Simulation summary

Ca-Sc-Au-Ga compound CaScAu2Ga2 (P-3m1, no. 164) by DFT (r2SCAN) -> bulk elastic modulus 78 GPa
RbLaIn2Cl6 (R3) by hybrid DFT (HSE06) -> softest optical mode frequency at q = 0 (negative if unstable) 36.21 cm⁻¹
KNa2AuO2 (potassium sodium gold oxide) (Pnnm, no. 58), hole carriers by r2SCAN + spin-orbit coupling (remark: The holes are so heavy that they may hop rather than move in bands, which the calculation assumes) -> Seebeck coefficient (1e+18 cm⁻³ doping, 300 K) 783 uV/K, Seebeck coefficient (1e+19 cm⁻³ doping, 300 K) 585 uV/K, Seebeck coefficient (1e+20 cm⁻³ doping, 300 K) 387 uV/K, Seebeck coefficient (1e+21 cm⁻³ doping, 300 K) 190 uV/K
PbZrS3 (lead zirconium sulfide) (Pnma, no. 62), at 300 kelvin by DFT (r2SCAN) -> 50% quantile of the κL-weighted phonon frequency distribution 44 cm⁻¹, 90% quantile of the κL-weighted phonon frequency distribution 129 cm⁻¹
ordered In2Te0.25Se0.25S0.5 (Pmm2, no. 25), superlattice with a 1 + 1 repeat by HSE12s -> calculated E_gap 0.0 eV
NiPd4O5 (nickel palladium oxide) (P4_2/m, no. 84), temperature: 300 by Boltzmann equation in PET-MAD, on a structure that the potential relaxed and DFT didn't -> fractional contribution of the wave-like channel to κph at T = 300 K from the BTE using a machine-learning potential (MLP) 0.50 %, four-phonon scattering fraction for heat-carrying phonons at 300 K (BTE, MLIP) 5.9 %, mean free path above which phonons carry half of the heat at 300 K (Boltzmann transport, machine-learned potential) 164.1 nm, aa component of the lattice thermal conductivity tensor at 300 K (phonon Boltzmann equation, ML interatomic potential) 55.97 W m-1 K-1, lattice thermal conductivity along the b axis at 300 K from the Boltzmann transport equation with a machine-learning potential 55.97 W m-1 K-1, c-axis lattice thermal conductivity at 300 K from the Boltzmann transport equation with a machine-learned potential 62.75 W m-1 K-1
Ca4SbPO (I4mm) by r2SCAN shifted to the HSE06 gap -> RI at 589 nm (polarization ⊥ c) 3.21, refractive index along the c axis at 589 nm 2.89
LaFeC (lanthanum iron carbide) (C2/m, no. 12) by DFT (r2SCAN) -> N_5d(EF) of La in states/(eV·La atom) 0.73, N_4f(EF) of La in states/(eV·La atom) 0.084, N_3d(EF) of Fe in states/(eV·Fe atom) 0.62, N_2p(EF) of C in states/(eV·C atom) 0.11
Cs2LiSrCl5 (cesium lithium strontium chloride) (Cmc2_1, no. 36) by r2SCAN+rVV10 -> energy above the hull (EAH) 38 meV per atom, cohesive energy of the solid 3.76 eV atom⁻¹, theoretical density 3.07 g/cm³
ZnGaAlTe2Se2 (P1, no. 1) by r2SCAN+rVV10 -> hole mass 15° off [1−11] 0.21 m_0, hole effective mass mh* at 7° from [100] 1.1 m_0, effective hole mass at 18 degrees from the direction perpendicular to the a–c plane 7.4 m_0
YPdTl (P-62m) by DFT (r2SCAN) -> plasma energy ħω_p 3.58 eV, root mean square (RMS) electron velocity on the Fermi surface 3.67 ×10⁵ m/s, electrical resistivity times electron MFP 18.0 ×10⁻¹⁶ Ω m², lowest plasma frequency ωp 2.66 eV, maximum plasma frequency 4.92 eV, product of bulk resistivity and mean free path (ρ0λ) along the optimal axis 9.80 ×10⁻¹⁶ Ω m²
CsAg2CrCl8 (P-1) by r2SCAN+U+rVV10 shifted to the HSE06 gap -> calculated absorption onset relative to the band gap 0.02 eV, direct absorption onset at α = 10 μm⁻¹ 1.45 eV, theoretical maximum power conversion efficiency of a 0.5 μm thick solar cell from direct absorption 31.9 %
Ag3BiTe4 (Pmn21) by r2SCAN+rVV10 -> N_4d(EF) of Ag in states/(eV·Ag atom) 0.22, N_6s(EF) of Bi in states/(eV·Bi atom) 0.28, N_6p(EF) of Bi in states/(eV·Bi atom) 0.080, N_5s(EF) of Te in states/(eV·Te atom) 0.008, N_5p(EF) of Te in states/(eV·Te atom) 1.01
ordered Mg0.5Zn0.5Co2S4 (F-43m, no. 216) by DFT (r2SCAN) -> single-crystal elastic constant C11 162 GPa, single-crystal elastic constant C12 85.8 GPa, single-crystal elastic constant C44 66.2 GPa
Tb2Co7B3 (terbium cobalt boride) (P6/mmm, no. 191) by DFT (r2SCAN) -> volume 12 Å^3/atom
Pt-Au compound Pt7Au (Fm-3m, no. 225) by PET-OMat-S (machine-learned potential) -> softest optical mode frequency at q = 0 (negative if unstable) 74.05 cm⁻¹